Computed values

Crystal, Space group, Case, Method, Result
Sr2TiVO6 (strontium titanium vanadium oxide), P4/mmm, "double counting: following, kelvin: 600", "PBEsol+DMFT at 600 K, paramagnetic", "m*/m_DFT from DMFT 2.1; linear specific-heat coefficient γ (DMFT, per f.u.) 23.1 mJ/(mol K²); largest long-lived local moment along one axis in paramagnetic DMFT 0.7 Bohr magnetons; maximum instantaneous local moment along a single axis (DMFT) 1.57 Bohr magnetons"
PbCrO3, Pm-3m, -, "PBEsol+DMFT at 600 K, paramagnetic", "m*/m_DFT from DMFT 3.4; linear specific-heat coefficient γ (DMFT, per f.u.) 27.5 mJ/(mol K²); maximum instantaneous local moment along a single axis (DMFT) 2.34 Bohr magnetons; largest long-lived local moment along one axis in paramagnetic DMFT 1.8 Bohr magnetons; gap in the paramagnetic DMFT spectral function 0.0 eV"